* Nb₂Co₂GaBi [I4̄2d, #122]: r²SCAN E_f -0.19 eV atom⁻¹
* HfTaSi2AsSe [P4mm]: PBEsol E_f -0.79 eV atom⁻¹
* Ba₂ZnCu [P4/mmm, #123]: HSE06 (remark: doubtful: it includes the strain energy of another functional's geometry) E_f -0.03 eV atom⁻¹
* cubic ScB₁₂: r²SCAN E_f -0.23 eV atom⁻¹
* NbRuPtZn [I4̄m2, #119]: r²SCAN E_f -0.51 eV atom⁻¹
* Ti₂V₂Al [C2/m, #12]: r²SCAN E_f -0.17 eV atom⁻¹
* Y₃SiO [Pnma, #62]: r²SCAN E_f -1.63 eV atom⁻¹
* Fe₃Ir [P4/mmm, #123]: r²SCAN E_f -0.14 eV atom⁻¹
* HoZr2Pb [Cmcm]: r²SCAN E_f -0.43 eV atom⁻¹
* Sn3Si4C3 [R3m]: LDA E_f 0.63 eV atom⁻¹
* AuPo₂Te₃ [Cmcm, #63]: LDA E_f 0.00 eV atom⁻¹
* SnCu [R-3m]: PBEsol E_f 0.12 eV atom⁻¹
* Fe₆ZnSi [P4/mmm, #123]: r²SCAN (remark: doubtful: it relaxed to a cell whose proportions differ from the given one's by over 8%) E_f -0.08 eV atom⁻¹
* Ba2Sr2Cu [P4/mmm]: PET-OMat-S (machine-learned potential) E_f 0.00 eV atom⁻¹
* La₂AuSn₃ [Fmmm, #69]: r²SCAN E_f -0.78 eV atom⁻¹
* Cd₀.₆₃₉Pb₀.₃₆₁Se [P6₃mc, #186], randomly substituted solid solution: r²SCAN+rVV10 (remark: The cell didn't keep the structure that is given, since its atoms moved up to 1.8 Å from their sites, so its values are those of a distorted form) E_f -0.60 eV atom⁻¹